Crystal	Space group	Case	Method	Remark	Result
monoclinic C2Nb4SSeTe2	Cm	+1.5% equibiaxial strain in (100), other strain components zero	HSE06+D3(BJ)	-	DOS within ~0.2 eV of EF 0.122 states/eV per atom; strain energy 7.619 meV/atom; average in-plane stress (tensile positive) 4.750 GPa
tetragonal Ni5SnZn2	I4/mmm	-	r²SCAN	metallic, and in good metals electrons carry most of the heat	ratio of bulk to shear moduli (K/G) 2.49; longitudinal acoustic velocity 5.41 km/s; transverse speed of sound 2.76 km/s; Debye sound velocity vD 3.10 km/s; TD 402 K; minimum lattice thermal conductivity κ_min 1.2 W m-1 K-1
tetragonal CuPtSb2Sr	P4/nmm	-	r²SCAN	-	imaginary part of the dielectric constant due to interband transitions at 3 eV 12; imaginary part of the dielectric constant due to interband transitions at 5 eV 7.4
tetragonal PtSO4 (platinum(II) sulfate)	I-4	-	GGA-PBEsol	doubtful: two programs disagree under PBEsol	electron band mass 3.64 m_0
monoclinic Cl8CsCu2Pd	C2/m	-	HSE	-	theoretical direct band gap 0.59 eV
monoclinic As4Au4Ca3Sr	C2/m	-	SevenNet-l3i5 (machine-learned potential)	-	formation energy per atom -0.9 eV/atom
MnNi5Pt2	Pbam	-	r²SCAN	-	net magnetization 1.0 μ_B/atom
rhombohedral BaS2Sr	R-3m	negative charge carriers (e⁻)	r2SCAN + spin-orbit coupling	-	thermopower S with 1e+18 carriers/cm³ at 900 K -645 μV/K; thermopower S with 1e+19 carriers/cm³ at 900 K -447 μV/K; thermopower S with 1e+20 carriers/cm³ at 900 K -253 μV/K; thermopower S with 1e+21 carriers/cm³ at 900 K -93 μV/K
tetragonal Cd2TiZn	P4/mmm	lattice parameters set to TiZnIn2 values	GGA-PBEsol	-	DOS within ~0.2 eV of EF 0.942 states/eV per atom; mean carrier speed at the Fermi energy 3.143 10⁵ m/s; largest local magnetic moment (spin contribution) 0.000 μB; νH 0.322; polycrystalline longitudinal sound velocity 3.991 km/s; polycrystalline transverse sound velocity 2.043 km/s
orthorhombic Cu2KSe4Ta	Ama2	-	r2SCAN+rVV10	-	conduction-band density-of-states effective mass 2.9 m_0; electron effective density of states (Nc) at room temperature 1.3e+20 cm^-3; energy offset of the second conduction band from the first 0.00 eV; valence-band hole effective mass 1.2 m_0; hole DOS effective mass 1.9 m_0; valence-band effective DOS at room temperature 6.7e+19 cm^-3
Na4SnSe4	P-421c	-	r2SCAN and r2SCAN+rVV10	-	highest polar LO phonon frequency 253 1/cm
orthorhombic Au5Li	Cmmm	-	r²SCAN	-	imaginary part of the dielectric constant due to interband transitions at 0.5 eV 90; imaginary part of the dielectric constant due to interband transitions at 0.75 eV 47; imaginary part of the dielectric constant due to interband transitions at 1 eV 27; imaginary part of the dielectric constant due to interband transitions at 1.25 eV 18; imaginary part of the dielectric constant due to interband transitions at 1.5 eV 13; imaginary part of the dielectric constant due to interband transitions at 2 eV 6.2
C29H35NO6	P1	-	r2SCAN+rVV10 shifted to the HSE06 gap	-	photon energy at which the direct absorption coefficient reaches 1 μm⁻¹ 4.16 eV; theoretical absorption threshold measured from the band-gap energy 0.02 eV; photon energy at which the direct absorption coefficient reaches 10 μm⁻¹ 4.16 eV; linear absorption coefficient (direct transitions, 589 nm) 0.00 per μm; ideal solar cell efficiency η (thickness L = 0.5 μm, direct absorption) 0.0 %
monoclinic LaO6Y3	C2	La self-interstitial (La_i), defect formation energy minimized over growth conditions	r2SCAN with HSE06 band edges	-	formation energy in the +3 charge state with the Fermi level at the valence band maximum -7.29 eV; formation energy in the +2 charge state with the Fermi level at the valence band maximum -3.58 eV; formation energy in the +1 charge state with the Fermi level at the valence band maximum 0.69 eV; formation energy in the 0 charge state with the Fermi level at the valence band maximum 5.09 eV; formation energy in the -1 charge state with the Fermi level at the valence band maximum 9.96 eV; formation energy in the -2 charge state with the Fermi level at the valence band maximum 14.87 eV
tetragonal In2Pd9Pt	P4/mmm	-	r²SCAN	-	volume-normalised absorption cross-section of a small spherical particle in water over 400–700 nm 18 μm²/μm³; volume-normalised absorption cross-section of a small spherical particle in water over 700–1350 nm 3.5 μm²/μm³
triclinic C11H8FeN4O7	P-1	-	r2SCAN + spin-orbit coupling	-	local orbital moment on Fe with [1 −0.91 −0.99] as the spin quantisation axis 0.041 μB; local orbital moment on Fe with [1 0.87 −0.04] as the spin quantisation axis 0.034 μB
rhombohedral HoLi4S8Tm3	R-3m	-	r²SCAN	-	electron band mass 0.50 m_0
orthorhombic Co7Ni5	Pmm2	neutral vacant Ni site (Va_Ni) (next to 5 Co and 7 Ni), 36-atom simulation cell	HSE	doubtful: the cells may be in different spin or electronic states, so their differences needn't come from the stated change	DOS within ~0.4 eV of EF 0.293 states/eV per atom; spin polarization near EF -24.15 %; net magnetic moment of the simulation cell (spin only) 52.78 μB; largest local magnetic moment (spin contribution) 2.124 μB
Cu(C3H4O3N)2·2H2O	P-1	-	r2SCAN+rVV10	-	valence band edge splitting ΔEv between spin channels 0.22 eV; fully spin-polarised energy range at the bottom of the conduction band 1.14 eV
monoclinic KO6PuSr2	P2_1/c	-	r2SCAN+U	-	Pu spin moment magnitude (with SOC) 1.13 μB; net spin moment μS from a spin-orbit calculation 0.97 μB per formula unit
monoclinic GeLa2Zn2	C2/m	-	r²SCAN	-	imaginary part of the dielectric constant due to interband transitions at 3 eV 14; imaginary part of the dielectric constant due to interband transitions at 5 eV 7.9
BiZrNbO6	P-31c	-	r2SCAN shifted to the HSE06 gap	-	static index of refraction (electronic only) 2.29; optical permittivity ε_opt 5.25; optical constant n at 589 nm 2.38; Δn (long-wavelength limit) 0.077; Δn(589 nm) 0.074; νd 18
corundum-type In2O3(11−20)–TiN(001) interface	-	-	r2SCAN+rVV10	this method failed a lab check: a work of adhesion's change between two substrates	interfacial work of separation 2.08 J/m2; min(W_sep, 2γ_metal) 2.08 J/m2; Young–Dupré contact angle 80 degrees
tetragonal LaPRh2Sn	P4/nmm	-	r²SCAN	-	interband ε2 averaged over 800–2500 nm 29
tetragonal CCaSbY2	P4/mmm	-	r²SCAN	-	EFG tensor eigenvalue Vzz for Ca -9.61 ×10²¹ V/m²; EFG asymmetry (Ca) 0.00; magnitude of e²qQ/h at the Ca site 9.48 MHz; position of the highest-frequency peak in the calcium NQR spectrum 2.03 MHz; EFG tensor eigenvalue Vzz for Y -28.6 ×10²¹ V/m²; EFG asymmetry (Y) 0.09
tetragonal Ga4Gd2Ge2Rh	I4/mmm	155Gd Mössbauer spectroscopy	r²SCAN	-	gadolinium isomer shift δIS (rel. to source in SmPd3 matrix) 0.58 mm/s; Mössbauer quadrupole coupling of gadolinium -0.23 mm/s; EFG tensor eigenvalue Vzz for Gd -0.53 ×10²¹ V/m²; EFG asymmetry (Gd) 0.67
rhombohedral GaK4O8Sc3	R-3m	-	r²SCAN	-	minimum Ga–O interatomic distance 2.08 angstrom; minimum Sc–O interatomic distance 2.13 angstrom; minimum K–O interatomic distance 2.67 angstrom
cubic La3RuSn	Pm-3m	-	PET-OMAD-S (machine-learned potential)	-	polycrystalline longitudinal sound velocity 3.292 km/s; polycrystalline transverse sound velocity 1.501 km/s; Debye temperature from elastic constants 159.6 K
hexagonal Ag3GeSi2Y3(10-10)	P-62m	12.1 Å slab	MS-PBEl	doubtful: it includes the strain energy of another functional's geometry	E_surf 1.5 J/m2
tetragonal Ag5Al	P4/mmm	-	PET-OMAD-S (machine-learned potential)	-	wavenumber of the lowest-lying optical phonon at the Brillouin zone centre (negative if imaginary) 56.21 1/cm
monoclinic LaSb3Te6	P2_1/m	Te self-interstitial (Te_i), defect formation energy minimized over growth conditions	r2SCAN+rVV10 with HSE06 band edges	-	formation energy in the +2 charge state with the Fermi level at the valence band maximum 0.96 eV; formation energy in the +1 charge state with the Fermi level at the valence band maximum 1.25 eV; formation energy in the 0 charge state with the Fermi level at the valence band maximum 1.21 eV; formation energy in the -1 charge state with the Fermi level at the valence band maximum 2.40 eV; formation energy in the -2 charge state with the Fermi level at the valence band maximum 2.92 eV
orthorhombic In3MoNb12	Pmmm	-	r²SCAN	-	volume-normalised absorption cross-section of a small spherical particle in water over 400–700 nm 12 μm²/μm³; volume-normalised absorption cross-section of a small spherical particle in water over 700–1350 nm 3.5 μm²/μm³